Calculated properties

Within r2SCAN+U, Cs3Hg2NiF9 [P-3m1, No. 164] is found to have a conventional cell volume (15 atoms) of 261.8 Å³.
Within DFT-r2SCAN, Mg2VH6 [P42/mnm, No. 136] is found to have a conventional cell volume (Z = 2) of 171.4 Å³.
Cr2Fe5Pd3 [P2/m, No. 10] was studied in CHGNet 0.3.0 (machine-learned potential), where its conventional cell volume (Z = 1) equals 127.5 Å³ and its volume per atom equals 12.75 Å³.
CsMg2GaSe4 [I-42m, No. 121] was studied in TM, where its conventional cell volume (Z = 2) equals 444.8 Å³.
Within WC, Cu2CdSiS2Te2 [C2, No. 5] is found to have a conventional cell volume (16 atoms) of 363.9 Å³.
rock-salt InSe [Fm-3m, No. 225] was studied in rVV10, where its conventional cell volume equals 214.1 Å³ and its number of atoms in the cell equals 8.
chalcopyrite ZnGeAs2 was studied in r2SCAN+rVV10, where its conventional cell volume equals 356.2 Å³ and its number of formula units Z equals 4.
SrCa2SSe2 [Immm, No. 71] was studied in PET-MAD-S 1.6 (machine-learned potential), where its conventional cell volume (Z = 2) equals 319.8 Å³.
Within GAM, Cu4GeSb3 [Pm-3m, No. 221] is found to have a conventional cell volume of 162.2 Å³ and a number of formula units Z of 1.
KGa3Br8 [C2/m, No. 12] was studied in r2SCAN+rVV10, where its conventional cell volume (24 atoms) equals 822.0 Å³.
V3Re3Sb2 [R32, No. 155] was studied in DFT-PBEsol, where its conventional cell volume (hexagonal axes, 24 atoms) equals 360.7 Å³.
Within DFT-r2SCAN, SnCl2 [Fm-3m, No. 225] is found to have a conventional cell volume of 330.1 Å³ and a number of formula units Z of 4.
HgSn2ZnTe4 [C2/m] was studied in SOGGA, where its conventional cell volume (16 atoms) equals 432.8 Å³.
Within DFT-r2SCAN, Al5CN4 [R3m] is found to have a conventional cell volume (hexagonal axes) of 323.4 Å³ and a number of formula units Z of 3.
Pb2TiNbO6 [P4/mmm, No. 123] was studied in r2SCAN+rVV10+SOC, where its conventional cell volume (10 atoms) equals 127.0 Å³.
CsPbTlCl6 [P312, No. 149] was studied in DFT-r2SCAN, where its conventional cell volume (Z = 1) equals 341.2 Å³.